Calculated properties

## lithium oxide LiO₈ (space group Cm, #8)
r2SCAN+D3(BJ) results
volume of the conventional unit cell: 182.1 Å³
number of atoms in the cell: 18

## TlAlPAs (space group Pmm2)
PET-OMat-S (machine-learned potential) results
volume of the conventional unit cell: 102.9 Å³
number of atoms in the cell: 4
volume per atom: 25.72 Å³

## A15 V₃Ir
DFT (PBEsol) results
volume of the conventional unit cell (Z = 2): 105.8 Å³

## AlGeO₃ (space group P3̄1m, #162)
HSE06 hybrid DFT results
volume of the conventional unit cell: 116.4 Å³
number of formula units Z: 2

## ThCuAsO (space group P4/nmm, #129)
MACE-MPA-0 (machine-learned potential) results
volume of the conventional unit cell: 132.7 Å³
number of formula units Z: 2

## MnCl3 (space group R-3c)
r2SCAN+rVV10 results
volume of the conventional unit cell (hexagonal axes): 507.1 Å³
number of formula units Z: 6

## barium copper palladium oxide Ba₂Cu₂PdO₅ (space group Cmmm, #65)
r2SCAN meta-GGA results
volume of the conventional unit cell: 311.2 Å³
number of atoms in the cell: 20

## rhodium germanide Rh₇Ge (space group Fm3̄m, #225)
r2SCAN meta-GGA results
volume of the conventional unit cell: 440.3 Å³
number of atoms in the cell: 32
volume per atom: 13.76 Å³

## nickel silver copper oxide NiAg₂CuO₄ (space group P2/m, #10)
r2SCAN meta-GGA results
volume of the conventional unit cell (Z = 1): 91.97 Å³
volume per atom: 11.50 Å³

## Cd₃ZnS₃Se (space group R3m, #160)
PET-OMat-S (machine-learned potential) results
volume of the conventional unit cell (hexagonal axes): 610.2 Å³
number of formula units Z: 3
volume per atom: 25.42 Å³

## calcium lanthanum manganese oxide CaLa₈Mn₇O₂₄ (space group P1̄, #2)
r2SCAN+U results
volume of the conventional unit cell (40 atoms): 496.0 Å³

## SrTe2Br (space group Cmcm)
r2SCAN meta-GGA results
volume of the conventional unit cell (16 atoms): 521.1 Å³
volume per atom: 32.57 Å³

## Zn₃SSe₂ (space group Cmc2₁, #36)
Stillinger-Weber (force field) results
volume of the conventional unit cell (Z = 4): 525.0 Å³

## copper hydride CuH (space group P6₃mc, #186)
MACE-MPA-0 (machine-learned potential) results
volume of the conventional unit cell (Z = 2): 31.83 Å³
volume per atom: 7.958 Å³

## Cs₂PbCl₂At₂ (space group I4/mmm, #139)
DFT (PBEsol) results
volume of the conventional unit cell: 610.3 Å³
number of atoms in the cell: 14

## L12 MnPd₃ (space group Pm3̄m, #221)
DFT (PBE) results
volume of the conventional unit cell (Z = 1): 60.36 Å³